Calculated properties

## CaSr2Bi2 [No. 164]
DFT-PBEsol results
lowest optical phonon at the zone centre (negative if imaginary): 54.48 cm⁻¹
mean linear thermal expansion coefficient at 300 K: 18.42 10⁻⁶/K
thermal expansion coefficient across the c axis at 300 K: 14.47 10⁻⁶/K
thermal expansion coefficient along the c axis at 300 K: 26.31 10⁻⁶/K
mean Grüneisen parameter at 300 K: 1.542
heat capacity at constant pressure at 300 K: 125.60 J/(mol K)